r2SCAN meta-GGA run on Y6ZnGe2S14 (P3) (remark: signs depend on the cell's orientation) finished: electrons' part of the Pockels coefficient (r13) = 0.02 pm/V, electrons' part of the Pockels coefficient (r51) = 0.02 pm/V, electrons' part of the Pockels coefficient (r33) = 0.17 pm/V, electrons' part of the Pockels coefficient (r22) = 0.13 pm/V, electrons' part of the Pockels coefficient (r41) = 0.00 pm/V, electrons' part of the Pockels coefficient (r11) = -0.03 pm/V